First-principles data

[r2SCAN] AgScSnSeS2 in Cmcm: hole eff. mass (b direction) = 0.51 m_e, hole effective mass along [100] = 1.3 m_e, m_h* (∥ c) = 2.4 m_e
[r2SCAN+rVV10] BaS₃ (barium trisulfide) in #113: density = 3.95 g cm⁻³, energy relative to competing phases = -53 meV atom⁻¹, cohesive energy per atom = 4.19 eV/atom; vs measured: density 3.94 g/cm³
[PBEsol] Mo2Nb2CN in P3m1: density of states within about 0.2 eV of the Fermi energy = 0.508 states/eV per atom
[HSE06 + spin-orbit coupling] C₃H₄LiN₇O in #2, p-type conduction: Seebeck coefficient at room temperature and a carrier concentration of 1e+18 cm⁻³ = 734 uV/K, Seebeck coefficient at room temperature and a carrier concentration of 1e+19 cm⁻³ = 535 uV/K, Seebeck coefficient at room temperature and a carrier concentration of 1e+20 cm⁻³ = 336 uV/K, Seebeck coefficient at room temperature and a carrier concentration of 1e+21 cm⁻³ = 128 uV/K